{"compound": "GaNi4Pt4", "space_group": "I4/mmm", "method": "r2SCAN", "remark": "doubtful", "cell volume [Å³]": 235.6, "number of formula units Z": 2, "volume per atom [Å³]": 13.09}
{"compound": "PdBi2", "space_group": "I4/mmm", "method": "r2SCAN", "cell volume (6 atoms) [Å³]": 151.4}
{"compound": "Ni6Fe5Mn", "space_group": "C2/m", "method": "PET-OMat-S (machine-learned potential)", "cell volume (Z = 2) [Å³]": 270.9}
{"compound": "pyrochlore Sn2Gd2O7", "method": "PBE+U", "cell volume [Å³]": 1189, "number of formula units Z": 8}
{"compound": "L12 Pt3Co", "method": "LDA", "cell volume [Å³]": 55.16, "number of formula units Z": 1}
{"compound": "Bi2Sb2Se3Te3", "space_group": "Pm", "method": "PET-MAD-S 1.6+D3(BJ) (machine-learned potential)", "cell volume (10 atoms) [Å³]": 309.5, "volume per atom [Å³]": 30.95}
{"compound": "zincblende AlP", "method": "r2SCAN", "cell volume [Å³]": 164.4, "number of atoms in the cell": 8, "volume per atom [Å³]": 20.56}
{"compound": "CdHgSSe", "space_group": "Cm", "method": "SevenNet-l3i5 (machine-learned potential)", "cell volume [Å³]": 456.0, "number of atoms in the cell": 16}
{"compound": "Cs2Lu2Bi2S", "space_group": "I4/mmm", "method": "PET-MAD-S 1.6 (machine-learned potential)", "cell volume (Z = 2) [Å³]": 535.8}
{"compound": "Cu2Rb2Cs2PAs", "space_group": "Pm", "method": "PBEsol", "cell volume [Å³]": 246.5, "number of formula units Z": 1, "volume per atom [Å³]": 30.82}
{"compound": "NiNa2Se2", "space_group": "Cmc21", "method": "PBEsol", "cell volume [Å³]": 418.5, "number of formula units Z": 4}
{"compound": "Ga2Pt4ZrSc", "space_group": "P-6m2", "method": "r2SCAN", "cell volume (8 atoms) [Å³]": 137.1, "volume per atom [Å³]": 17.14}